Simulation summary

Q: What does r²SCAN give for Gd2O4Sr [Fd-3m, #227]?
A: The isochoric heat capacity (50 K) is 30.8 J/(mol K), the isochoric heat capacity (100 K) is 72.8 J/(mol K), the isochoric heat capacity (200 K) is 126.0 J/(mol K), the isochoric heat capacity (298 K) is 148.4 J/(mol K), the isochoric heat capacity (600 K) is 167.3 J/(mol K) and the isochoric heat capacity (1000 K) is 172.2 J/(mol K).

Q: What does PBEsol+DMFT give for Ni3Sn2Bi [Cmcm]?
A: The electronic heat capacity coefficient γ is 8.322 mJ/(mol K²).